| formula | space group | system | theory | remark | net spin moment [μB per atom] |
|---|---|---|---|---|---|
| TlPd₉Mn₂ | P4/mmm | - | DFT-r2SCAN | the magnetic order is undecided | 0.8 |
| Pt₄Co | R3̄m | FM configuration | PBEsol+SOC | - | 0.5 |
| CdTiMg₂ | P4/mmm | - | rSCAN | not the ground state | 0.5 |
| Ga₃Mn₄Mo₃Sc₂C₆ | P6̄2m | - | DFT-r2SCAN | - | 0.0 |
| Mo₃AlO₆ | P321 | - | DFT-r2SCAN | - | 0.0 |
| Ga₆AgSr | P4/mmm | - | DFT-r2SCAN | - | 0.0 |
| MgScLa₂ | P4mm | - | DFT-r2SCAN | - | 0.0 |
| CoAuNa₂O₄ | Pm | +2% biaxial (100) strain at constant perpendicular cell length | DFT-PBEsol | - | 0.0 |
| CrFeZnO₄ | Imma | - | r2SCAN+U | - | 0.3 |
| V₃Mg₂O₈ | P6₃mc | - | r2SCAN+U | - | 0.2 |
| Mn₂MgRb₃F₉ | P3̄m1 | - | r2SCAN+U | - | 0.0 |
| Al₂NiCo₂Ru | P3m1 | under 5 GPa pressure | DFT-HSE06 | - | 0.5 |
| Sn₂CdTi₂Hf₇ | P4/mmm | - | DFT-r2SCAN | - | 0.0 |
| InNi₂Np₂ | P4/mbm | +1.2% uniaxial deformation along [110] | DFT-HSE06 | not the ground state | 1.6 |
| AgY₃C | Pm3̄m | - | DFT-r2SCAN | - | 0.3 |
| SnCrCuS₄ | Imma | - | DFT-r2SCAN | - | 0.0 |
| BiFeIrO6 | P-31c | - | DFT-r2SCAN | - | 0.1 |
| CsCl-type ruthenium aluminide | - | - | r2SCAN+rVV10 | - | 0.0 |
| CuTi | Pmma | - | r2SCAN+SOC | - | 0.4 |
| cesium hexachlorouranate(IV) | P3̄m1 | - | DFT-r2SCAN | - | 0.2 |
| GdHIBr | P6₃mc | - | r2SCAN+rVV10 | - | 0.0 |
| Ni₃BiO₆ | Pc | - | r2SCAN+U+rVV10 | the magnetic order is undecided | 0.1 |
| Cu₃RbSe₂ | C2 | - | DFT-HSE06 | - | 0.0 |
| GeN₂S₂O₈F₆ | C2/m | - | rev-vdW-DF2 | - | 0.0 |